First-principles data

CuZr4 (I4/m) by r²SCAN → 400–700 nm absorption cross section per volume of a sphere in water in the small-particle limit 14 μm²/μm³, 700–1350 nm absorption cross section per volume of a sphere in water in the small-particle limit 4.8 μm²/μm³
Al7Cu5La (Imm2) by r²SCAN → 400–700 nm absorption cross section per volume of a sphere in water in the small-particle limit 10 μm²/μm³, 700–1350 nm absorption cross section per volume of a sphere in water in the small-particle limit 4.0 μm²/μm³